Calculated properties

1. RbLaO2(0001)/CaO2(001) interface: r2SCAN+rVV10 with HSE06 band edges valence-band edge of RbLaO2 above that of CaO2 3.62 eV, conduction-band edge of RbLaO2 above that of CaO2 3.26 eV
2. LaN(100)/CaP(10-10) interface: r2SCAN+rVV10 with HSE06 band edges valence-band edge of LaN above that of CaP -0.80 eV, conduction-band edge of LaN above that of CaP -1.18 eV
3. AgScO2(01-12)/CsH(100) interface: r2SCAN+rVV10 with HSE06 band edges valence-band edge of AgScO2 above that of CsH -0.422 eV, conduction-band edge of AgScO2 above that of CsH -0.122 eV
4. Li2AgSb(110)/SrAl4O7(001) interface: r2SCAN+rVV10 with HSE06 band edges valence-band edge of Li2AgSb above that of SrAl4O7 4.38 eV, conduction-band edge of Li2AgSb above that of SrAl4O7 -0.55 eV
5. SrCl2(111)/MoSe2(0001) interface: r2SCAN+rVV10 with HSE06 band edges valence-band edge of SrCl2 above that of MoSe2 -2.57 eV, conduction-band edge of SrCl2 above that of MoSe2 2.68 eV
6. CaS(100)/Ba2NF(10-14) interface: r2SCAN+rVV10 with HSE06 band edges valence-band edge of CaS above that of Ba2NF -0.576 eV, conduction-band edge of CaS above that of Ba2NF 0.980 eV
7. P4mm BaTiO3(100) on I4/mmm Rb2HgO2(001), fit 2: r2SCAN+rVV10 with HSE06 band edges valence-band edge of BaTiO3 above that of Rb2HgO2 -1.84 eV, conduction-band edge of BaTiO3 above that of Rb2HgO2 -1.95 eV
8. P-3m1 Ge2Sb2Te5(0001) on F-43m AlSb(111)B: r2SCAN+rVV10 with HSE06 band edges valence-band edge of Ge2Sb2Te5 above that of AlSb -0.25 eV, conduction-band edge of Ge2Sb2Te5 above that of AlSb -1.47 eV
9. GeS(001)/TeO3(01-12) interface: r2SCAN+rVV10 with HSE06 band edges valence-band edge of GeS above that of TeO3 1.87 eV, conduction-band edge of GeS above that of TeO3 0.41 eV
10. In2Si2O7(010)/CuAlS2(101) interface: r2SCAN+rVV10 with HSE06 band edges valence-band edge of In2Si2O7 above that of CuAlS2 -2.87 eV, conduction-band edge of In2Si2O7 above that of CuAlS2 -1.23 eV
11. C2/m ZnV2O6(001) on P-4m2 Ga2AsP(100) [zincblende (110)]: r2SCAN+rVV10 with HSE06 band edges valence-band edge of ZnV2O6 above that of Ga2AsP -2.28 eV, conduction-band edge of ZnV2O6 above that of Ga2AsP -0.46 eV
12. CuAlTe2(001)/InP(100) interface, fit 2: HSE (remark: not checked against measurements) valence-band edge of CuAlTe2 above that of InP 0.85 eV, conduction-band edge of CuAlTe2 above that of InP 1.57 eV